First-principles data

| Formula | Symmetry | Theory | Result |
|---|---|---|---|
| delta-NH4Br | - | r²SCAN+D4 | unit cell volume (6 atoms) 64.08 Å³ |
| AgBiO2 | C2/m | MACE-MPA-0 (machine-learned potential) | unit cell volume (Z = 4) 314.5 Å³; volume per atom 19.66 Å³ |
| ScNiAl | P6_3/mmc | SG4 | unit cell volume (Z = 2) 93.82 Å³ |
| Sr2Cu2CdGe3 | Amm2 | r2SCAN | unit cell volume (Z = 2) 348.2 Å³ |
| PdCo2Sn4 | P-1 | PBEsol | unit cell volume 127.5 Å³; number of formula units Z 1 |
| SnSi2O6 | C2/c | r2SCAN | unit cell volume 436.7 Å³; number of formula units Z 4 |
| Zr2CN | Pmmm | SevenNet-0 (machine-learned potential) | unit cell volume (4 atoms) 51.02 Å³ |
| (NH4)2S | Fm-3m | r²SCAN+rVV10 | unit cell volume 423.7 Å³; number of atoms in the cell 44 |